{"formula": "EuAl2Si2O8", "sg": "P-3", "xc": "r2SCAN meta-GGA", "volume [Å³/atom]": 13.7}
{"formula": "RbNaO", "sg": "P4/nmm", "case": "electrons", "xc": "HSE06 + spin-orbit coupling", "highest power factor over relaxation time (300 K) [×10¹⁰ W/(m K² s)]": 2.4, "highest power factor over relaxation time (600 K) [×10¹⁰ W/(m K² s)]": 6.8, "highest power factor over relaxation time (900 K) [×10¹⁰ W/(m K² s)]": 12}